DFT results

| formula | space group | theory | result |
|---|---|---|---|
| HfAu$_3$S$_4$ | P$\bar{4}$3m, #215 | r²SCAN | unit-cell volume (8 atoms) 212.1 Å³ |
| MgPbSnSe3 | P3m1 | HSE | unit-cell volume (6 atoms) 154.7 Å³ |
| Cr$_2$F$_5$ | C2/c, #15 | r2SCAN+U | unit-cell volume 357.6 Å³; number of atoms in the cell 28 |
| Tb$_2$MnIr$_3$ | P6$_3$/mmc, #194 | r²SCAN | unit-cell volume (Z = 2) 213.4 Å³; volume per atom 17.78 Å³ |
| MgIn$_2$ | Cmmm, #65 | GGA-PBEsol | unit-cell volume (12 atoms) 281.6 Å³; volume per atom 23.47 Å³ |
| Sc$_2$In$_2$Al$_3$N$_7$ | Cm, #8 | PET-OMat-S (machine-learned potential) | unit-cell volume 301.2 Å³; number of atoms in the cell 28 |
| ordered AlP$_{0.5}$As$_{0.5}$ | P$\bar{4}$m2, #115 | r²SCAN | unit-cell volume 86.53 Å³; number of atoms in the cell 4; volume per atom 21.63 Å³ |
| Nb5Si3 | P63/mcm | SevenNet-l3i5 (machine-learned potential) | unit-cell volume 263.7 Å³; number of atoms in the cell 16 |